DFT results

- MgAu2SnSe3Te (Cm, monoclinic): r2SCAN cell volume V (16 atoms) 454.1 Å³